{"compound": "Nb₄CuSi", "space_group": "P4/mcc", "method": "DFT-r2SCAN", "total magnetic moment per atom [Bohr magnetons per atom]": 0.00}
{"compound": "GdHBr₂", "space_group": "P6₃/mmc", "method": "r²SCAN+rVV10", "mean Gd spin magnetic moment including the spin polarization it induces [μ_B]": 7}